Computed values

Crystal & Space group & System & Functional & Remark & Result & experiment \\
\hline
MgZn$_{2}$Br$_{6}$ (magnesium zinc bromide) & C2/c & - & r2SCAN+rVV10 & - & effective hole mass along a direction tilted 5° from the normal to the b–c plane 0.79 m₀; hole effective mass along b 4.7 m₀; effective hole mass along a direction tilted 5° from the c axis 5.8 m₀ & - \\
Ca$_{3}$Rh$_{2}$Si$_{4}$ (calcium rhodium silicide) & C2/m & - & r²SCAN & - & V$_{zz}$(Rh) -6.17 ×10²¹ V/m²; Rh-site field-gradient asymmetry parameter 0.16 & - \\
BNb$_{4}$Se$_{5}$ & C2/m & - & r²SCAN & - & V$_{zz}$(B) -0.41 ×10²¹ V/m²; B-site field-gradient asymmetry parameter 0.33; B quadrupolar coupling constant C$_{Q}$ (absolute value) 0.402 MHz; highest nuclear quadrupole resonance frequency of boron 0.205 MHz & - \\
strontium gallate (SrGa$_{2}$O$_{4}$) & P2$_{1}$/c & - & r²SCAN & - & calculated E$_{g}$^dir 3.85 eV & - \\
HfTaN & P4/nmm & - & r²SCAN & - & formation enthalpy -1.2 eV/atom & - \\
BaAg2Zn3 & P6/mmm & - & r²SCAN & - & V$_{zz}$(Zn) 3.35 ×10²¹ V/m²; Zn-site field-gradient asymmetry parameter 0.87; Zn quadrupolar coupling constant C$_{Q}$ (absolute value) 9.88 MHz; highest nuclear quadrupole resonance frequency of zinc 2.67 MHz & - \\
aluminium monoxycarbide (Al$_{2}$CO) & R$\bar{3}$m & - & r²SCAN & - & K$_{0}$ 204 GPa & - \\
TaV intermetallic & P6$_{3}$/mmc & - & r²SCAN & - & DOS(E$_{F}$) (with SOC) 0.50 per eV per atom; E$_{coh}$ (SOC) 6.16 eV/atom & - \\
Ca$_{4}$Ni$_{3}$C$_{5}$ (calcium nickel carbide) & C2/m & - & r2SCAN with spin–orbit coupling & The undoped crystal's own electrons and holes change the coefficient by 10 μV/K or more up to 10²¹ per cm³ at 300 K, up to 10²¹ at 600 K and up to 10²¹ at 900 K, and the second set's often at heavier doping and lower temperature too. Those values, of which some even have their sign reversed, hang on the overlap, and on giving electrons and holes the same relaxation time. r2SCAN can close a real gap. HSE06 gives these bands no gap & intrinsic S(300 K) along the σ$_{max}$ axis -27 μV K⁻¹; intrinsic S(600 K) along the σ$_{max}$ axis -51 μV K⁻¹; intrinsic S(900 K) along the σ$_{max}$ axis -70 μV K⁻¹; undoped Seebeck coefficient along the second-best conducting direction at 300 K 50 μV K⁻¹; undoped Seebeck coefficient along the second-best conducting direction at 600 K 75 μV K⁻¹; undoped Seebeck coefficient along the second-best conducting direction at 900 K 84 μV K⁻¹ & - \\
Mg$_{4}$N$_{12}$P$_{6}$Te & I$\bar{4}$3m & absolute temperature 600 K & r²SCAN & - & median speed of heat-carrying phonons 4.0 km/s & - \\
příbramite (copper antimony diselenide) & Pnma & (001) face, top layer CuSe, then Se & r2SCAN+rVV10 & - & azimuthally averaged tensile surface stress -0.9 N/m & - \\
hafnium(IV) selenide (HfSe$_{2}$) & R$\bar{3}$m & under biaxial strain of +1.5% in the (0001) plane & r2SCAN+D3(BJ) & - & V/N 26 Å^3/atom & - \\
Ta2PdSi2 & Immm & - & BEEF-vdW & - & density of electronic states g(E) within roughly 0.4 eV on either side of the Fermi level 0.326 states/eV per atom & - \\
NbCo4Ru & F-43m & 99Ru Mössbauer spectrum & r²SCAN & - & Ru isomer shift δ (vs. Ru metal) -0.18 mm/s; signed quadrupole coupling constant (QCC) of Ru 0.00 mm/s & - \\
AgAlO$_{8}$S$_{2}$ & C2/m & - & r²SCAN & - & electron density-of-states effective mass 0.62 m₀; effective conduction band density of states (300 K) 1.2e+19 per cm³; CB1–CB2 separation 2.88 eV; effective mass (holes) 5.7 m₀; hole density-of-states effective mass 9.4 m₀; effective density of states for holes at T = 300 K 7.3e+20 per cm³ & - \\
B$_{4}$O$_{8}$Th & C2/c & absolute temperature 600 K & r²SCAN & - & third-order anharmonic force in classically sampled thermal configurations as a percent of the harmonic force 14; 100 × τ$_{4ph}$⁻¹/τ$_{total}$⁻¹ for heat-carrying modes 6; off-diagonal contribution to lattice thermal conductivity in percent 16 & - \\
Ag2Se & Cmcm & - & r²SCAN & - & plasma frequency 1.71 eV; √⟨v_F²⟩ 4.43 ×10⁵ m/s; ρ$_{0}$ × λ 89.8 ×10⁻¹⁶ Ω m²; smallest principal plasma frequency 1.00 eV; largest principal value of ω$_{p}$ 2.24 eV; resistivity–mean free path product along the best axis 54.2 ×10⁻¹⁶ Ω m² & - \\
(001)-oriented Bi$_{3}$S$_{3}$Se surface & P2$_{1}$/m & top layer SeS, then 2 Bi & r2SCAN+rVV10 & - & surface relaxation Δz of the outer S atoms (relative to the slab center, outward positive) -0.31 Å; surface relaxation Δz of the outer Se atoms (relative to the slab center, outward positive) -0.29 Å & - \\
Rb$_{2}$KCoH$_{6}$ (rubidium potassium cobalt hydride) & Fm$\bar{3}$m & rubidium-site cesium (Cs$_\text{Rb}$), sublattice concentration 1/8 & PBEsol+DMFT & - & max. long-lived d moment (PM state) 0.011 Bohr magnetons; largest instantaneous d-shell magnetic moment 1.185 Bohr magnetons & - \\
RaSc$_{2}$F$_{8}$ (radium scandium fluoride) & C2/m & - & r2SCAN shifted to the HSE06 gap & - & refractive index extrapolated to infinite wavelength 1.60; electronic part of the relative permittivity (ε$_{el}$) 2.56; refractive index at a wavelength of 589 nm 1.61; optical anisotropy Δn in the long-wavelength limit 0.019; Δn(589 nm) 0.020; V-number 82 & - \\
As$_{2}$Sb$_{4}$Te$_{3}$ & P$\bar{3}$m1 & - & r2SCAN+D4 & - & K$_{0}$ 37 GPa & - \\
AgSn intermetallic & Cmcm & - & MS-PBEl & doubtful & Fermi velocity averaged over the Fermi surface 10.02 10⁵ m/s & - \\
La8NiAu2 & C2/m & - & r²SCAN & - & V$_{zz}$(Ni) 1.96 ×10²¹ V/m²; Ni-site field-gradient asymmetry parameter 0.47; Ni quadrupolar coupling constant C$_{Q}$ (absolute value) 7.66 MHz; highest nuclear quadrupole resonance frequency of nickel 3.97 MHz & - \\
K$_{2}$AuO$_{2}$ (potassium gold oxide) & I4/mmm & - & r²SCAN & - & energy above the convex hull 36 meV/atom; E$_{coh}$ per atom 3.22 eV/atom; mass per unit volume 4.91 g/cm^3; heat of formation with spin-orbit effects included -1.077 eV/atom & - \\
CoGe2 & Cmce & +1.8% shear strain between [001] and [100] & HSE06 & - & calculated E$_{gap}$ 0.0 eV & unstrained CoGe2 (phase not stated): band gap 0 eV (metallic, no gap) \\
Mn3Rh2Pt & P-3m1 & (10-10) surface, 7.4 Å film & HSE06 & - & work function 4.2 eV & - \\
Cu$_{2}$MgS$_{2}$Se$_{2}$Si & C2 & electron carriers & r2SCAN with spin–orbit coupling & - & (PF/τ)_max (300 K, abs(S) ≥ 100 μV/K) 1.9 ×10¹⁰ W/(m K² s); (PF/τ)_max (600 K, abs(S) ≥ 100 μV/K) 5.1 ×10¹⁰ W/(m K² s) & - \\
Ca$_{4}$Pd$_{2}$AgAu intermetallic & R$\bar{3}$m & - & r²SCAN & - & K$_{0}$ 53 GPa & - \\
potassium tetrafluoridobromate(III) (KBrF$_{4}$) & I4/mcm & electron carriers & HSE06 with spin–orbit coupling & - & maximum S²σ/τ at 300 K 4.2 ×10¹⁰ W/(m K² s); maximum S²σ/τ at 600 K 9.9 ×10¹⁰ W/(m K² s); maximum S²σ/τ at 900 K 13 ×10¹⁰ W/(m K² s) & - \\
InTe2 & P-3m1 & - & LDA & - & density of electronic states g(E) within roughly 0.2 eV on either side of the Fermi level 0.619 states/eV per atom; Fermi velocity averaged over the Fermi surface 7.324 10⁵ m/s & - \\
Er$_{2}$ZrS$_{5}$ (erbium zirconium sulfide) & Pnma & - & r²SCAN & - & C$_{11}$ 136 GPa; C$_{12}$ 69.9 GPa; C$_{13}$ 60.2 GPa; C$_{22}$ 175 GPa; C$_{23}$ 57.7 GPa; C$_{33}$ 158 GPa & - \\
Ba$_{4}$O$_{19}$Sb$_{6}$ & I23 & - & r²SCAN & - & K$_{0}$ 103 GPa & - \\